Simulation summary

Pt$_{2}$Si$_{3}$ in No. 194, under uniaxial strain of +1% in the [11$\bar{2}$0] direction, other dimensions fixed by OFR2 -> reflectance at 589 nm 48.23 %, refractive index n (λ = 589 nm) 2.947, extinction coefficient κ (λ = 589 nm) 2.681, refractive index n (λ = 193 nm) 2.076, extinction coefficient κ (λ = 193 nm) 2.043
Gd$_{2}$Hf$_{2}$O$_{7}$ in No. 12, absolute temperature 300 K by r2SCAN -> lattice thermal conductivity κ$_{L}$ of an individual 100 nm crystallite along the a axis 4.3 W m-1 K-1, κ$_{L}$ ∥ b (within one 100 nm grain) 3.5 W m-1 K-1, intragrain lattice thermal conductivity along c for a grain size of 100 nm 3.8 W m-1 K-1
HfNb$_{2}$Al in No. 123 by r2SCAN -> N(E$_{F}$) with SOC 0.95 per eV per atom, cohesive energy with SOC 5.79 eV atom⁻¹
Zr4GaN2 in P63/mmc by r2SCAN -> magnetic moment per atom 0.00 Bohr magnetons per atom